Calculated properties

UO2Br2 [C2/m] was studied in r2SCAN+U, where its total spin moment equals 0.00 μB per formula unit.
cubic Co$_{3}$Fe [Pm$\bar{3}$m, No. 221] was studied in DFT-PBE, where its total spin moment equals 7.50 μB per formula unit.
Tl-2212 (Tl2212) was studied in r2SCAN+D4 (remark: in its own antiferromagnetic order), where its total spin moment equals 0.00 μB per formula unit.
Within PBEsol+SOC, V2Fe3Al [P4/mmm] (remark: other calculations of this phase find no net moment) is found to have a total spin moment of 0.76 μB per formula unit.
tetragonal AsCaHMn [P4/nmm, No. 129] was studied in PBEsol+SOC (remark: other calculations of this phase find no net moment), where its total spin moment equals 1.67 μB per formula unit.
Within hybrid DFT (HSE06), monoclinic Bi$_{2}$InMgMn$_{4}$Pd$_{8}$ [C2/m, No. 12] (remark: another spin order may be lower) is found to have a total spin moment of 18.92 μB per formula unit.
Within DFT (r2SCAN), hexagonal BaGa$_{9}$Ru$_{2}$ [P6/mmm, No. 191] is found to have a total spin moment of 0.00 μB per formula unit.
Ag3PdF6 [P21/c] was studied in DFT (r2SCAN), where its total spin moment equals 1.0 μB per formula unit.
Ba3Ni2O5 [C2] was studied in r2SCAN+U, where its total spin moment equals 0.00 μB per formula unit.
Within DFT (r2SCAN), tetragonal Co$_{8}$Nb [I4/mmm, No. 139] is found to have a total spin moment of 12.12 μB per formula unit.
tetragonal CoCuO$_{4}$ [I4$_{1}$md, No. 109] was studied in HSE03 (remark: another spin order may be lower), where its total spin moment equals 2.50 μB per formula unit.
Within DFT (r2SCAN), monoclinic NaFeF$_{4}$ (sodium tetrafluoroferrate) [P2$_{1}$/c, No. 14] is found to have a total spin moment of 0.00 μB per formula unit.
Within LDA (VWN), LaMnZn2 [P4/mmm] (remark: another spin order may be lower) is found to have a total spin moment of 3.15 μB per formula unit.
Within r2SCAN+rVV10, tetragonal Ba$_{4}$Cd$_{4}$FHNd$_{4}$ [I$\bar{4}$, No. 82] (remark: 4f moments left out; the magnetic order is undecided) is found to have a total spin moment of 1.16 μB per formula unit.
orthorhombic BaO$_{6}$PbRu$_{2}$ [Imm2, No. 44] was studied in WC (remark: another spin order may be lower), where its total spin moment equals 2.91 μB per formula unit.
orthorhombic CrCu$_{2}$O$_{5}$Sr$_{2}$ [Immm, No. 71] was studied in DFT (r2SCAN), where its total spin moment equals 0.00 μB per formula unit.